At the r2SCAN+rVV10 level, In4AsP3 (Amm2) shows an electron mass parallel to the a-axis of 0.067 m_0, a c-axis electron effective mass of 0.068 m_0 and a b-axis electron effective mass of 0.068 m_0.
At the r2SCAN+rVV10 level, Ge2O3(SO4) (Pmn21, no. 31) shows an electron mass parallel to the a-axis of 0.41 m_0, a c-axis electron effective mass of 0.55 m_0 and a b-axis electron effective mass of 0.88 m_0.
At the r2SCAN+rVV10 level, CsH2F (Pmmn, no. 59) shows an electron mass parallel to the a-axis of 0.61 m_0, a b-axis electron effective mass of 0.88 m_0 and a c-axis electron effective mass of 1.1 m_0.
According to r2SCAN+rVV10, Tl3YBi2Se6 (C2/m, no. 12) has an effective mass of electrons at an angle of 12° to [10−1] of 0.16 m_0, a b-axis electron effective mass of 0.32 m_0 and an effective mass of electrons at an angle of 17° to [101] of 0.40 m_0.
At the r2SCAN+rVV10 level, (H3O)NO3·2H2O (P212121, no. 19) shows a b-axis electron effective mass of 2.9 m_0 and an electron mass parallel to the a-axis of 13 m_0.
At the r2SCAN+rVV10 level, C12H8Cl2MnN4 (P21/c) shows an electron mass parallel to the a-axis of 2.4 m_0, a b-axis electron effective mass of 6.0 m_0 and a c-axis electron effective mass of 33 m_0.
According to r2SCAN+rVV10, Na2BiInTe4 (P2/m) has an electron mass 20° off the a-axis of 0.25 m_0, a b-axis electron effective mass of 0.31 m_0 and an electron effective mass me* at 20° from the (001) normal of 0.39 m_0.
According to r2SCAN+rVV10, Na5InBr6 (C2/m) has a b-axis electron effective mass of 0.52 m_0, an electron mass 3° off the a-axis of 0.53 m_0 and an electron effective mass me* at 3° from the (001) normal of 3.8 m_0.
According to DFT (r2SCAN), K2HI2O6Cl (Pca21) has a b-axis electron effective mass of 0.82 m_0, an electron mass parallel to the a-axis of 0.96 m_0 and a c-axis electron effective mass of 1.7 m_0.
According to DFT (r2SCAN), thortveitite-type Sc2Ge2O7 (C2/m) has an electron mass 8° off the a-axis of 1.7 m_0, a b-axis electron effective mass of 3.4 m_0 and an electron effective mass me* at 8° from the (001) normal of 3.5 m_0.
At the r2SCAN+rVV10 level, BaBi2S4 (Cmcm, no. 63) shows an electron mass parallel to the a-axis of 0.16 m_0, a b-axis electron effective mass of 0.39 m_0 and a c-axis electron effective mass of 1.0 m_0.
At the r2SCAN+U+rVV10 level, Cr(BF4)Cl (C2/m, no. 12) shows an electron mass in a direction 8° away from the perpendicular to the b–c plane of 11 m_0 and an effective electron mass at 8° to the c direction of 18 m_0.
According to r2SCAN+rVV10, Rb2CaPaSe4 (P2/m, no. 10) has a b-axis electron effective mass of 2.9 m_0, an electron mass in a direction 17° away from the perpendicular to the b–c plane of 13 m_0 and an effective electron mass at 17° to the c direction of 38 m_0.
At the r2SCAN+rVV10 level, RbPuCl5 (C2/c) shows a c-axis electron effective mass of 8.0 m_0.
According to DFT (r2SCAN), Fr3Pt2O4 (Cmcm, no. 63) has a c-axis electron effective mass of 3.4 m_0 and an electron mass parallel to the a-axis of 12 m_0.
According to r2SCAN+U, MgNiCo3O8 (R-3m) has an electron effective mass in the ab plane of 1.4 m_0 and a c-axis electron effective mass of 1.6 m_0.
According to r2SCAN+rVV10, C13H9NO6 (P-1, no. 2) has an effective mass of electrons at an angle of 23° to [01−1] of 4.7 m_0, an effective mass of electrons at an angle of 14° to [011] of 14 m_0 and an electron mass in a direction 9° away from the perpendicular to the b–c plane of 50 m_0.
According to DFT (r2SCAN), LaNiIO6 (P312, no. 149) has an electron effective mass in the ab plane of 1.1 m_0 and a c-axis electron effective mass of 0.81 m_0.
According to r2SCAN+rVV10, Na3Tl2I5 (R-3m) has an electron effective mass in the ab plane of 0.70 m_0 and a c-axis electron effective mass of 0.60 m_0.
At the r2SCAN+rVV10 level, Tl2SeS2 (Cmc21, no. 36) shows an electron mass parallel to the a-axis of 0.20 m_0, a c-axis electron effective mass of 0.25 m_0 and a b-axis electron effective mass of 0.84 m_0.
According to DFT (r2SCAN), YBi2O4I (P4/mmm, no. 123) has an electron effective mass in the ab plane of 0.19 m_0 and a c-axis electron effective mass of 0.49 m_0.
According to DFT (r2SCAN), MgSO3 (P21/c) has an electron mass in a direction 25° away from the perpendicular to the b–c plane of 1.1 m_0, a b-axis electron effective mass of 1.9 m_0 and an effective mass of electrons at an angle of 8° to [10−1] of 3.5 m_0.
At the r2SCAN+U level, NaTlWF6 (P-31c) shows a c-axis electron effective mass of 26 m_0.
According to DFT (r2SCAN), PbC4O4 (I41/amd) has an electron effective mass in the ab plane of 2.3 m_0 and a c-axis electron effective mass of 0.71 m_0.
At the r2SCAN+rVV10 level, CsRb2K2P4 (C2/m, no. 12) shows an effective electron mass at 3° to the c direction of 0.37 m_0, a b-axis electron effective mass of 2.8 m_0 and an electron mass in a direction 3° away from the perpendicular to the b–c plane of 3.2 m_0.
According to r2SCAN+rVV10, Rb3Pr2SmSe6 (C2/m) has a b-axis electron effective mass of 0.47 m_0, an electron mass parallel to the a-axis of 0.47 m_0 and a conduction-band effective mass normal to the (001) plane of 0.71 m_0.
At the DFT (r2SCAN) level, LiSrAs (Pnma, no. 62) shows a b-axis electron effective mass of 0.23 m_0, an electron mass parallel to the a-axis of 0.91 m_0 and a c-axis electron effective mass of 1.3 m_0.
According to r2SCAN+rVV10, Tl2GeCl2F4 (C2/m, no. 12) has an effective mass of electrons in the [10−1] direction of 0.47 m_0, a b-axis electron effective mass of 1.1 m_0 and an electron effective mass me* at 25° from the (001) normal of 1.8 m_0.
At the DFT (r2SCAN) level, BaAl2O4 (Pnma, no. 62) shows a b-axis electron effective mass of 0.21 m_0, an electron mass parallel to the a-axis of 1.9 m_0 and a c-axis electron effective mass of 37 m_0.
According to r2SCAN+rVV10, C10H10Cl2N2OS (P-1, no. 2) has an effective mass of electrons in the [1−10] direction of 4.8 m_0, an effective mass of electrons at an angle of 29° to [110] of 8.2 m_0 and an electron effective mass me* at 9° from the (001) normal of 19 m_0.
At the DFT (r2SCAN) level, CrN (P63/mmc, no. 194) shows an electron effective mass in the ab plane of 8.2 m_0 and a c-axis electron effective mass of 0.42 m_0.
According to r2SCAN+rVV10, TlAgNpBr6 (P-31c, no. 163) has an electron effective mass in the ab plane of 17 m_0 and a c-axis electron effective mass of 21 m_0.